Simulation summary

Formula, Space group, Theory, Cell volume V (Z = 2) [Å³]
In2C3Te3, P3m1, r²SCAN+rVV10, 399.5